Calculated properties

crystal & symmetry & theory & result \\
\hline
LaAu2 & Cmmm & DFT (PBEsol) & volume of the unit cell (Z = 2) 139.3 Å³; volume per atom 23.22 Å³ \\
Br3 Cs4 I1 & Im$\bar{3}$m, #229 & rev-vdW-DF2 & volume of the unit cell (16 atoms) 658.7 Å³; volume per atom 41.17 Å³ \\
Ag8 Au1 Te6 & R$\bar{3}$, #148 & r²SCAN+rVV10 & volume of the unit cell (hexagonal axes) 1084 Å³; number of atoms in the cell 45; volume per atom 24.08 Å³ \\
Li3 P1 & Pm$\bar{3}$n, #223 & DFT-LDA & volume of the unit cell (8 atoms) 102.4 Å³ \\
Au2 O4 Sr1 & I4$_{1}$/a, #88 & DFT (PBEsol) & volume of the unit cell (28 atoms) 387.3 Å³ \\
Ir2 Ni8 Zn1 & C2/m, #12 & DFT (PBEsol) & volume of the unit cell (22 atoms) 247.8 Å³ \\
Ba1 Ca1 O12 Sr2 Ti2 Zr2 & R3m, #160 & r2SCAN meta-GGA & volume of the unit cell (hexagonal axes) 797.4 Å³; number of formula units Z 3 \\
GdAuPb & F-43m & DFT (PBE) & volume of the unit cell (12 atoms) 329.5 Å³ \\
Al1 Li1 S2 & Pna2$_{1}$, #33 & r2SCAN meta-GGA & volume of the unit cell 317.9 Å³; number of atoms in the cell 16 \\
O4 Ti1 V1 & I$\bar{4}$m2, #119 & CHGNet 0.3.0 (machine-learned potential) & volume of the unit cell 139.8 Å³; number of atoms in the cell 12 \\
Ca1 Ge1 Pb2 S4 & R$\bar{3}$m, #166 & r2SCAN meta-GGA & volume of the unit cell (hexagonal axes) 577.9 Å³; number of formula units Z 3 \\
YTe2 & Immm & r²SCAN+rVV10 & volume of the unit cell 364.7 Å³; number of formula units Z 4; volume per atom 30.39 Å³ \\
O5 Ru1 Sr3 & Pnnm, #58 & r2SCAN meta-GGA & volume of the unit cell 524.2 Å³; number of atoms in the cell 36 \\
Hg1 Mg1 Se2 & P3m1, #156 & DFT (PBEsol) & volume of the unit cell (4 atoms) 110.3 Å³ \\
cubic CsSnCl3 & Pm-3m & WC & volume of the unit cell 167.3 Å³; number of formula units Z 1 \\
O6 Rh3 Sc1 & C2/m, #12 & r2SCAN meta-GGA & volume of the unit cell (20 atoms) 228.4 Å³ \\
W4Se3S3Te2 & P1 & SevenNet-0+D3(BJ) (machine-learned potential) & volume of the unit cell 243.3 Å³; number of formula units Z 1 \\
vacancy-ordered double perovskite Cs$_{2}$TeI$_{6}$ & - & r2SCAN meta-GGA & volume of the unit cell (36 atoms) 1684 Å³; volume per atom 46.78 Å³ \\
Y3Cu2AgAl3 & P-6 & PET-MAD-S 1.6 (machine-learned potential) & volume of the unit cell 179.1 Å³; number of atoms in the cell 9 \\
As1 O5 Ta1 & P4/n, #85 & r2SCAN meta-GGA & volume of the unit cell (Z = 2) 173.5 Å³ \\
Ga2 In1 Na1 S4 & I4/m, #87 & HSE06 hybrid DFT & volume of the unit cell 385.4 Å³; number of formula units Z 2 \\
Ca1 N1 P1 & P2$_{1}$/m, #11 & DFT (PBEsol) & volume of the unit cell (6 atoms) 97.56 Å³ \\
Ba3 O4 Pt1 & I4/mmm, #139 & HSE06 hybrid DFT & volume of the unit cell 289.9 Å³; number of formula units Z 2 \\
I1 Na1 & Fm$\bar{3}$m, #225 & SevenNet-0 (machine-learned potential) & volume of the unit cell (Z = 4) 276.3 Å³ \\
HgCdSeTe & Pmm2 & DFT (PBE) & volume of the unit cell 133.5 Å³; number of formula units Z 1 \\
Ba1 Cu2 P2 Zn1 & P$\bar{3}$m1, #164 & r2SCAN meta-GGA & volume of the unit cell (Z = 1) 108.0 Å³; volume per atom 18.00 Å³ \\
O4 Pt1 S1 & Ibam, #72 & r²SCAN+rVV10 & volume of the unit cell (24 atoms) 296.4 Å³ \\
ilmenite NiTiO$_{3}$ & - & SevenNet-0 (machine-learned potential) & volume of the unit cell (hexagonal axes, Z = 6) 311.7 Å³ \\
fluorite-type PtAl$_{2}$ & - & r2SCAN meta-GGA & volume of the unit cell (12 atoms) 206.9 Å³; volume per atom 17.24 Å³ \\
Nb3MoSi4 & Pm & DFT (PBE) & volume of the unit cell (Z = 1) 122.1 Å³ \\
CaZrC4 & P-1 & SevenNet-0 (machine-learned potential) & volume of the unit cell 79.91 Å³; number of atoms in the cell 6 \\
CdTiO3 & Pnma & DFT (PBEsol) & volume of the unit cell (20 atoms) 217.5 Å³ \\